| Formula | Symmetry | Method | Remark | Result |
|---|---|---|---|---|
| Ba₂In₅Sn₃ | Ibam, no. 72 | r²SCAN | - | E above hull 26 meV per atom; energy of cohesion 3.04 eV per atom; Fermi-level density of states 0.35 per eV per atom; bare Sommerfeld coefficient 8.2 mJ/(mol K²); D_calc 6.36 g cm⁻³; formation enthalpy with spin-orbit coupling -0.454 eV per atom |
| ScIr₃ | I4/mmm, no. 139 | r²SCAN | - | E above hull 32 meV per atom; energy of cohesion 6.98 eV per atom; Fermi-level density of states 0.63 per eV per atom; bare Sommerfeld coefficient 5.96 mJ/(mol K²); D_calc 17.12 g cm⁻³; formation enthalpy with spin-orbit coupling -0.626 eV per atom |
| PrAuBi₂ | P4/nmm, no. 129 | r2SCAN+rVV10 | 4f levels left out | E above hull 52 meV per atom; Fermi-level density of states 0.34 per eV per atom; bare Sommerfeld coefficient 3.20 mJ/(mol K²); D_calc 11.59 g cm⁻³; formation enthalpy with spin-orbit coupling -0.654 eV per atom |
| AgAuSn₂ | R3m, no. 160 | r²SCAN | - | E above hull 114 meV per atom; energy of cohesion 3.16 eV per atom; Fermi-level density of states 0.36 per eV per atom; bare Sommerfeld coefficient 3.40 mJ/(mol K²); D_calc 9.54 g cm⁻³; formation enthalpy with spin-orbit coupling 0.037 eV per atom |
| Li₃ZnNb₄O₁₂ | P1, no. 1 | r²SCAN | - | E above hull 42 meV per atom; energy of cohesion 5.95 eV per atom; Fermi-level density of states 0.27 per eV per atom; bare Sommerfeld coefficient 12.8 mJ/(mol K²); D_calc 5.02 g cm⁻³ |
| Co2NiAl | I-4m2 | r²SCAN | - | E above hull 91 meV per atom; energy of cohesion 4.67 eV per atom; Fermi-level density of states 0.74 per eV per atom; bare Sommerfeld coefficient 6.96 mJ/(mol K²); D_calc 7.40 g cm⁻³ |
| TiNbCP | P-3m1 | r²SCAN | - | E above hull 13 meV per atom; energy of cohesion 6.56 eV per atom; Fermi-level density of states 0.21 per eV per atom; bare Sommerfeld coefficient 2.00 mJ/(mol K²); D_calc 5.81 g cm⁻³ |
| Sr3Cu4Si2 | C2/m | r²SCAN | - | E above hull 45 meV per atom; energy of cohesion 3.63 eV per atom; Fermi-level density of states 0.39 per eV per atom; bare Sommerfeld coefficient 8.19 mJ/(mol K²); D_calc 5.02 g cm⁻³ |